YPd6Cu (P4/mmm) by r²SCAN (remark: metallic, and in good metals electrons carry most of the heat) => bulk over shear modulus 3.52, longitudinal sound speed 4.49 km/s, transverse sound speed 2.04 km/s, mean sound speed 2.30 km/s, Debye temperature 273 K, minimum lattice thermal conductivity 0.76 W/(m K)
Lu<sub>2</sub>FeGa<sub>8</sub> (P4/mmm) by r²SCAN (remark: metallic, and in good metals electrons carry most of the heat) => bulk over shear modulus 1.60, longitudinal sound speed 4.24 km/s, transverse sound speed 2.47 km/s, mean sound speed 2.74 km/s, Debye temperature 316 K, minimum lattice thermal conductivity 0.77 W/(m K)
AgMgAlF<sub>6</sub> (P-31c) by r²SCAN => bulk over shear modulus 2.90, longitudinal sound speed 4.75 km/s, transverse sound speed 2.31 km/s, mean sound speed 2.59 km/s, Debye temperature 329 K, minimum lattice thermal conductivity 0.95 W/(m K)
CaMgAuIn (Amm2) by r²SCAN (remark: metallic, and in good metals electrons carry most of the heat) => bulk over shear modulus 2.44, longitudinal sound speed 3.61 km/s, transverse sound speed 1.86 km/s, mean sound speed 2.08 km/s, Debye temperature 216 K, minimum lattice thermal conductivity 0.50 W/(m K)
Co<sub>6</sub>Ni<sub>5</sub>Pt (Immm) by r²SCAN (remark: metallic, and in good metals electrons carry most of the heat) => bulk over shear modulus 2.65, longitudinal sound speed 5.66 km/s, transverse sound speed 2.84 km/s, mean sound speed 3.18 km/s, Debye temperature 424 K, minimum lattice thermal conductivity 1.3 W/(m K)
Ti<sub>2</sub>Co<sub>3</sub>Si<sub>2</sub> (R3m) by r²SCAN (remark: metallic, and in good metals electrons carry most of the heat) => bulk over shear modulus 2.00, longitudinal sound speed 7.31 km/s, transverse sound speed 4.01 km/s, mean sound speed 4.47 km/s, Debye temperature 573 K, minimum lattice thermal conductivity 1.6 W/(m K)
epsilon-Lu<sub>2</sub>S<sub>3</sub> by r²SCAN => bulk over shear modulus 2.36, longitudinal sound speed 4.52 km/s, transverse sound speed 2.35 km/s, mean sound speed 2.63 km/s, Debye temperature 273 K, minimum lattice thermal conductivity 0.62 W/(m K) [expt.: Debye temperature 266 K (ε, Al2O3 structure)]
Pt8SiB2 (C2/m) by r²SCAN (remark: metallic, and in good metals electrons carry most of the heat) => bulk over shear modulus 4.67, longitudinal sound speed 3.98 km/s, transverse sound speed 1.63 km/s, mean sound speed 1.84 km/s, Debye temperature 226 K, minimum lattice thermal conductivity 0.69 W/(m K)
NbRhAl (P6<sub>3</sub>/mmc) by r²SCAN (remark: metallic, and in good metals electrons carry most of the heat) => bulk over shear modulus 3.18, longitudinal sound speed 5.86 km/s, transverse sound speed 2.76 km/s, mean sound speed 3.10 km/s, Debye temperature 373 K, minimum lattice thermal conductivity 1.0 W/(m K)
V6WMo2 (Fmmm) by r²SCAN (remark: metallic, and in good metals electrons carry most of the heat) => bulk over shear modulus 3.05, longitudinal sound speed 6.01 km/s, transverse sound speed 2.87 km/s, mean sound speed 3.23 km/s, Debye temperature 399 K, minimum lattice thermal conductivity 1.1 W/(m K)
ScAsSe (I4/mmm) by r²SCAN (remark: metallic, and in good metals electrons carry most of the heat) => bulk over shear modulus 1.69, longitudinal sound speed 5.37 km/s, transverse sound speed 3.09 km/s, mean sound speed 3.43 km/s, Debye temperature 378 K, minimum lattice thermal conductivity 0.88 W/(m K)
Cu3Au-type Mn<sub>3</sub>Ge by r²SCAN (remark: metallic, and in good metals electrons carry most of the heat) => bulk over shear modulus 1.24, longitudinal sound speed 4.94 km/s, transverse sound speed 3.08 km/s, mean sound speed 3.39 km/s, Debye temperature 421 K, minimum lattice thermal conductivity 1.1 W/(m K)
CaIr<sub>2</sub>P<sub>2</sub> (P3<sub>2</sub>21) by r²SCAN => bulk over shear modulus 2.73, longitudinal sound speed 4.95 km/s, transverse sound speed 2.46 km/s, mean sound speed 2.76 km/s, Debye temperature 314 K, minimum lattice thermal conductivity 0.80 W/(m K)
Y4Si7 (C2/m) by r²SCAN (remark: metallic, and in good metals electrons carry most of the heat) => bulk over shear modulus 2.14, longitudinal sound speed 5.65 km/s, transverse sound speed 3.03 km/s, mean sound speed 3.38 km/s, Debye temperature 370 K, minimum lattice thermal conductivity 0.88 W/(m K)
AgZnF3 (Pm-3m) by r²SCAN => bulk over shear modulus 3.21, longitudinal sound speed 4.81 km/s, transverse sound speed 2.25 km/s, mean sound speed 2.54 km/s, Debye temperature 324 K, minimum lattice thermal conductivity 0.95 W/(m K)
Ba<sub>2</sub>RuAgN (P4/mmm) by r2SCAN+rVV10 (remark: metallic, and in good metals electrons carry most of the heat) => bulk over shear modulus 2.12, longitudinal sound speed 3.98 km/s, transverse sound speed 2.14 km/s, mean sound speed 2.39 km/s, Debye temperature 244 K, minimum lattice thermal conductivity 0.54 W/(m K)
BaNb2O3(AsO4)2 (R-3m) by r²SCAN => bulk over shear modulus 1.68, longitudinal sound speed 5.79 km/s, transverse sound speed 3.33 km/s, mean sound speed 3.70 km/s, Debye temperature 441 K, minimum lattice thermal conductivity 1.1 W/(m K)
Li<sub>4</sub>Sr<sub>3</sub>Sb<sub>4</sub> (Immm) by r2SCAN+rVV10 (remark: metallic, and in good metals electrons carry most of the heat) => bulk over shear modulus 1.26, longitudinal sound speed 4.12 km/s, transverse sound speed 2.56 km/s, mean sound speed 2.82 km/s, Debye temperature 284 K, minimum lattice thermal conductivity 0.59 W/(m K)
Y<sub>2</sub>CoS (Cmcm) by r²SCAN (remark: metallic, and in good metals electrons carry most of the heat) => bulk over shear modulus 1.66, longitudinal sound speed 5.30 km/s, transverse sound speed 3.06 km/s, mean sound speed 3.40 km/s, Debye temperature 364 K, minimum lattice thermal conductivity 0.82 W/(m K)
Pt<sub>2</sub>AgZn (R-3m) by r²SCAN (remark: metallic, and in good metals electrons carry most of the heat) => bulk over shear modulus 3.26, longitudinal sound speed 4.06 km/s, transverse sound speed 1.89 km/s, mean sound speed 2.13 km/s, Debye temperature 256 K, minimum lattice thermal conductivity 0.71 W/(m K)
HfZrPd (P4/nmm) by r²SCAN (remark: metallic, and in good metals electrons carry most of the heat) => bulk over shear modulus 2.54, longitudinal sound speed 4.43 km/s, transverse sound speed 2.25 km/s, mean sound speed 2.53 km/s, Debye temperature 279 K, minimum lattice thermal conductivity 0.68 W/(m K)
Fe<sub>3</sub>Si<sub>4</sub> (C2/m) by r²SCAN (remark: metallic, and in good metals electrons carry most of the heat) => bulk over shear modulus 1.79, longitudinal sound speed 7.03 km/s, transverse sound speed 3.98 km/s, mean sound speed 4.42 km/s, Debye temperature 558 K, minimum lattice thermal conductivity 1.5 W/(m K)
YHfCoAs<sub>2</sub> (P6<sub>3</sub>mc) by r²SCAN => bulk over shear modulus 1.65, longitudinal sound speed 5.10 km/s, transverse sound speed 2.95 km/s, mean sound speed 3.28 km/s, Debye temperature 367 K, minimum lattice thermal conductivity 0.87 W/(m K)
AgRhF<sub>6</sub> (P-1) by r²SCAN => bulk over shear modulus 2.11, longitudinal sound speed 3.09 km/s, transverse sound speed 1.67 km/s, mean sound speed 1.86 km/s, Debye temperature 233 K, minimum lattice thermal conductivity 0.63 W/(m K)